Simulation summary

When RuAl2 [No. 139] (+0.75% uniaxial strain parallel to [001]) is calculated with PBEsol+DMFT, the electronic specific heat coefficient C_el/T is 0.591 mJ/(mol K²).
We ran r2SCAN on CaLa15Y4 [No. 123] and found that its cohesive energy is 3.89 eV per atom, its N(E_F) is 0.72 per eV per atom, its unrenormalised electronic heat capacity coefficient is 34.0 mJ/(mol K²) and its calculated density is 5.38 g/cm³.
When Ca3Ni2Pd6Pt [No. 166] is calculated with r2SCAN, the energy above the convex hull is 68 meV atom⁻¹, the cohesive energy is 4.34 eV per atom, the N(E_F) is 0.52 per eV per atom, the unrenormalised electronic heat capacity coefficient is 14.6 mJ/(mol K²), the calculated density is 8.44 g/cm³ and the SOC-corrected formation energy is -0.515 eV per atom.
We ran r2SCAN on Sr2IrZn3Ga4 [P-4m2] and found that its energy above the convex hull is 60 meV atom⁻¹, its cohesive energy is 3.08 eV per atom, its N(E_F) is 0.45 per eV per atom, its unrenormalised electronic heat capacity coefficient is 10.6 mJ/(mol K²), its calculated density is 7.07 g/cm³ and its SOC-corrected formation energy is -0.426 eV per atom.
When MgGaF5 [No. 20] is calculated with r2SCAN, the molar heat capacity at constant volume at 50 K is 16.8 J/(mol K), the molar heat capacity at constant volume at 100 K is 56.0 J/(mol K), the molar heat capacity at constant volume at 200 K is 114.1 J/(mol K), the molar heat capacity at constant volume at 298 K is 140.7 J/(mol K), the molar heat capacity at constant volume at 600 K is 164.5 J/(mol K) and the molar heat capacity at constant volume at 1000 K is 170.8 J/(mol K).
When CaRhP2O7 [No. 74] is calculated with r2SCAN, the energy above the convex hull is 5 meV atom⁻¹, the cohesive energy is 5.47 eV per atom, the N(E_F) is 0.14 per eV per atom, the unrenormalised electronic heat capacity coefficient is 3.7 mJ/(mol K²) and the calculated density is 3.93 g/cm³.
When Sr4GaSi3 [Pmm2] is calculated with r2SCAN, the energy above the convex hull is 3 meV atom⁻¹, the cohesive energy is 3.55 eV per atom, the N(E_F) is 0.24 per eV per atom, the unrenormalised electronic heat capacity coefficient is 4.64 mJ/(mol K²) and the calculated density is 3.66 g/cm³.
We ran PBEsol+DMFT on ZrTa2TiO8 [No. 10] (at a pressure of 7.5 GPa) and found that its electronic specific heat coefficient C_el/T is 39.64 mJ/(mol K²).
We ran r2SCAN+rVV10 on La8AsP3Te4 [No. 166] and found that its energy above the convex hull is 1 meV atom⁻¹, its cohesive energy is 5.51 eV per atom, its N(E_F) is 0.44 per eV per atom, its unrenormalised electronic heat capacity coefficient is 16.5 mJ/(mol K²), its calculated density is 6.04 g/cm³ and its SOC-corrected formation energy is -1.909 eV per atom.
We ran r2SCAN on Sr3Ca7Ga4 [No. 12] and found that its energy above the convex hull is 59 meV atom⁻¹, its cohesive energy is 2.52 eV per atom, its N(E_F) is 0.54 per eV per atom, its unrenormalised electronic heat capacity coefficient is 17.9 mJ/(mol K²) and its calculated density is 2.90 g/cm³.
We ran PBEsol+DMFT on CoAl6Ge2 [P-62m] and found that its electronic specific heat coefficient C_el/T is 4.374 mJ/(mol K²).
When Hf2Ag3In2 [No. 12] is calculated with r2SCAN, the energy above the convex hull is 71 meV atom⁻¹, the cohesive energy is 3.81 eV per atom, the N(E_F) is 0.54 per eV per atom, the unrenormalised electronic heat capacity coefficient is 8.96 mJ/(mol K²), the calculated density is 10.95 g/cm³ and the SOC-corrected formation energy is -0.076 eV per atom.
We ran r2SCAN on AgPd2(PO4)2 [No. 70] and found that its molar heat capacity at constant volume at 50 K is 42 J/(mol K), its molar heat capacity at constant volume at 100 K is 99 J/(mol K), its molar heat capacity at constant volume at 200 K is 176 J/(mol K), its molar heat capacity at constant volume at 298 K is 222 J/(mol K), its molar heat capacity at constant volume at 600 K is 286 J/(mol K) and its molar heat capacity at constant volume at 1000 K is 309 J/(mol K).
We ran r2SCAN on Ti2PdSi2 [No. 12] and found that its energy above the convex hull is 76 meV atom⁻¹, its cohesive energy is 5.32 eV per atom, its N(E_F) is 0.55 per eV per atom, its unrenormalised electronic heat capacity coefficient is 6.50 mJ/(mol K²) and its calculated density is 5.71 g/cm³.
When Ti3Te4 [No. 166] is calculated with PBEsol+DMFT, the electronic specific heat coefficient C_el/T is 66.080 mJ/(mol K²).
We ran r2SCAN+rVV10 on CeYC2Br2 [No. 8] and found that its energy above the convex hull is 14 meV atom⁻¹, its cohesive energy is 5.79 eV per atom, its N(E_F) is 0.39 per eV per atom, its unrenormalised electronic heat capacity coefficient is 5.52 mJ/(mol K²) and its calculated density is 5.05 g/cm³.